formula, symmetry, theory, minimum optical vibrational frequency [cm-1]
Pb2V3O9, "Cc, no. 9", r2SCAN+U, 2
trirutile Ta2VO6, -, r2SCAN, 47